Calculated properties

Calculations on C$_6$H$_{12}$Cl$_2$CuN$_4$O$_4$ (P2$_1$/c, #14) with r2SCAN+rVV10 yield a net magnetic moment of 0.03 μB/atom.
Calculations on iron diboride (I4$_1$/amd, #141) with r2SCAN yield a net magnetic moment of 0.95 μB/atom.
With r2SCAN, we obtain for Cd$_2$MnTe$_3$ (P3m1, #156) a net magnetic moment of 0.00 μB/atom.
Calculations on Ba$_8$Bi$_3$AsSe$_2$ (C2, #5) with HSEsol yield a net magnetic moment of 0.00 μB/atom.
Calculations on CoAuCu (P3m1, #156) with MS-B86bl yield a net magnetic moment of 0.60 μB/atom.
With r2SCAN+rVV10, we obtain for Pb$_4$ZrTiO$_{12}$ (Cmmm, #65) a net magnetic moment of 0.00 μB/atom.
Calculations on MgTi$_4$V$_7$O$_{16}$ (R$\bar{3}$m, #166) with r2SCAN+U (remark: the magnetic order is undecided) yield a net magnetic moment of 0.00 μB/atom.
Calculations on V3MoS8 (Cm) with r2SCAN+rVV10 yield a net magnetic moment of 0.21 μB/atom.
With r2SCAN+rVV10, we obtain for Na$_2$PuBr$_2$Cl$_4$ (C2/m, #12) a net magnetic moment of 0.44 μB/atom.
Calculations on ScZrZn$_2$ (Cmcm, #63) with r2SCAN yield a net magnetic moment of 0.00 μB/atom.
With r2SCAN, we obtain for Sc$_6$SeO$_{12}$ (R$\bar{3}$, #148) a net magnetic moment of 0.00 μB/atom.
With r2SCAN+U+rVV10, we obtain for Tl$_2$VCl$_3$F (Immm, #71) a net magnetic moment of 0.00 μB/atom.
Calculations on TlPbTiBr$_6$ (P1, #1) with r2SCAN+U+rVV10 yield a net magnetic moment of 0.11 μB/atom.
Calculations on Sc$_6$Ni$_2$Si (Immm, #71) with r2SCAN yield a net magnetic moment of 0.00 μB/atom.
With PBEsol, we obtain for Sr$_2$CoAuP$_2$ (P$\bar{6}$m2, #187) (remark: doubtful) a net magnetic moment of 0.20 μB/atom.
With r2SCAN+rVV10, we obtain for K$_2$LaPaSe$_4$ (P2/m, #10) a net magnetic moment of 0.25 μB/atom.
Calculations on Ti$_3$Fe$_4$ (I4/mmm, #139) (lattice fixed to that of Mn$_3$Fe$_4$) with GAM (remark: doubtful) yield a net magnetic moment of 0.89 μB/atom.
Calculations on lithium magnesium phosphate (Cmcm, #63) with r2SCAN yield a net magnetic moment of 0.00 μB/atom.
Calculations on CsNbWO6 (Ima2) with r2SCAN yield a net magnetic moment of 0.00 μB/atom.
Calculations on Cu$_2$MgMnS$_4$ (I$\bar{4}$2m, #121) with r2SCAN yield a net magnetic moment of 0.38 μB/atom.
Calculations on K3BP2 (C2/c) with r2SCAN yield a net magnetic moment of 0.00 μB/atom.
With r2SCAN, we obtain for Fe$_3$Pd$_6$Al (P2$_1$/m, #11) a net magnetic moment of 1.11 μB/atom.
Calculations on Ni$_7$GaAs$_2$ (I4/mmm, #139) with r2SCAN yield a net magnetic moment of 0.00 μB/atom.
With r2SCAN+rVV10, we obtain for Rb$_4$Hf$_{11}$Te$_{24}$ (P$\bar{3}$1m, #162) a net magnetic moment of 0.00 μB/atom.
Calculations on Pb$_2$MnReO$_6$ (I4mm, #107) with r2SCAN+U yield a net magnetic moment of 0.00 μB/atom.
Calculations on Fe$_2$HfSi (Cmcm, #63) with r2SCAN yield a net magnetic moment of 0.00 μB/atom.
With r2SCAN+rVV10, we obtain for MnPb$_3$O$_8$ (R$\bar{3}$m, #166) a net magnetic moment of 0.25 μB/atom.
With HSE06, we obtain for BeMnO$_2$ (I$\bar{4}$2d, #122) (lattice fixed to that of BeCdO$_2$) a net magnetic moment of 1.25 μB/atom.
With r2SCAN, we obtain for VRu4Ga3 (I4/mmm) a net magnetic moment of 0.00 μB/atom.
With r2SCAN, we obtain for WFePd$_{14}$ (P4/mmm, #123) a net magnetic moment of 0.28 μB/atom.
Calculations on Sc$_5$Si$_2$Te (I4/mcm, #140) with r2SCAN yield a net magnetic moment of 0.39 μB/atom.
Calculations on Rb$_2$MnFeC$_6$N$_6$ (Fm$\bar{3}$m, #225) (uniaxially strained by -1% along [111]) with AM05 yield a net magnetic moment of 0.06 μB/atom.